vdW-DF3-opt2 run on A15 Nb3Ge finished: unit cell volume (8 atoms) = 135.0 Å³, volume per atom = 16.87 Å³
r2SCAN meta-GGA run on lanthanum copper germanide La2CuGe in P2_1/m, no. 11 finished: cell volume V = 210.8 Å³, number of atoms in the cell = 8
PET-OMat-S (machine-learned potential) run on V3Ta2Al in P4/mmm finished: unit cell volume (6 atoms) = 92.96 Å³
DFT (PBEsol) run on LiSbS2 in R-3m, no. 166 finished: unit cell volume (hexagonal axes) = 237.3 Å³, number of formula units Z = 3
PET-OMat-S (machine-learned potential) run on Fe6AgSn4 in R-3m finished: cell volume V (hexagonal axes) = 539.5 Å³, number of atoms in the cell = 33
r²SCAN+U run on cesium lithium oxide CsLiO in I4/mmm, no. 139 finished: cell volume = 580.8 Å³, number of atoms in the cell = 24
BEEF-vdW run on AuPd3 intermetallic in I4/mmm, no. 139 finished: unit cell volume (8 atoms) = 131.6 Å³
r2SCAN meta-GGA run on palladium silver antimonide Pd5AgSb in P4/mmm, no. 123 finished: volume of the unit cell (Z = 1) = 119.1 Å³
r2SCAN meta-GGA run on GaAlInB2N5 in Cm finished: unit cell volume (Z = 2) = 188.6 Å³
rMS-RPBEl run on BaCO3 in Imm2, no. 44 finished: unit-cell volume (Z = 2) = 170.1 Å³
PET-OMat-S (machine-learned potential) run on Li3CeBi2 in P-3m1 finished: conventional cell volume (6 atoms) = 145.2 Å³, volume per atom = 24.20 Å³
r2SCAN meta-GGA run on tantalum silicide TaSi in Fm-3m, no. 225 finished: unit-cell volume = 134.9 Å³, number of formula units Z = 4
r2SCAN meta-GGA run on Ca3CoIn3Sn2 intermetallic in P-62m, no. 189 finished: cell volume V = 222.6 Å³, number of formula units Z = 1
PET-OMat-S (machine-learned potential) run on molybdenum ruthenium iridium silicide MoRuIrSi3 in Pmm2, no. 25 finished: cell volume = 95.73 Å³, number of atoms in the cell = 6, volume per atom = 15.95 Å³
BLYP run on TiFeGa in I4mm finished: unit cell volume (6 atoms) = 87.30 Å³
r²SCAN+rVV10 run on Cu2GeTeS2 in Cc, no. 9 finished: unit cell volume = 494.2 Å³, number of formula units Z = 4, volume per atom = 20.59 Å³